PBEsol gives YSF in Pnma a volume of the unit cell of 224.7 Å³ and a number of formula units Z of 4.

r²SCAN predicts that Sc<sub>2</sub>InGa<sub>2</sub> in P4/mbm has a volume of the unit cell (Z = 2) of 198.2 Å³ and a volume per atom of 19.82 Å³.

r²SCAN predicts that IrPt<sub>2</sub>Zn<sub>3</sub> in Cmmm has a volume of the unit cell of 332.9 Å³ and a number of formula units Z of 4.

PBE predicts that GaIn<sub>2</sub>AsSb<sub>2</sub> in P3m1 has a volume of the unit cell of 192.3 Å³ and a number of atoms in the cell of 6.

GFN1-xTB (tight binding) predicts that B<sub>4</sub>As<sub>3</sub>P in P6<sub>3</sub>mc has a volume of the unit cell (16 atoms) of 204.8 Å³.

rev-vdW-DF2 gives ZrSiTe in P4/nmm a volume of the unit cell of 134.4 Å³ and a number of formula units Z of 2.

r2SCAN+D3(BJ)-ATM predicts that VAgSi<sub>2</sub> in P4/mmm has a volume of the unit cell (Z = 1) of 58.06 Å³ and a volume per atom of 14.52 Å³.

LDA gives WO<sub>3</sub> in Pm-3m a volume of the unit cell of 53.55 Å³ and a number of formula units Z of 1.

r²SCAN gives Sc<sub>12</sub>Ni<sub>5</sub>Bi in Immm a volume of the unit cell of 718.2 Å³ and a number of formula units Z of 2.

PET-OMAD-S (machine-learned potential) predicts that orthorhombic NiGe in Pnma has a volume of the unit cell of 104.8 Å³ and a number of formula units Z of 4.

SevenNet-l3i5 (machine-learned potential) predicts that Al<sub>2</sub>Si<sub>2</sub>S<sub>5</sub>O in Cm has a volume of the unit cell of 357.3 Å³ and a number of formula units Z of 2.

SG4 predicts that RbAg<sub>2</sub>AuSe<sub>2</sub> in C2/m has a volume of the unit cell (12 atoms) of 354.9 Å³ and a volume per atom of 29.58 Å³.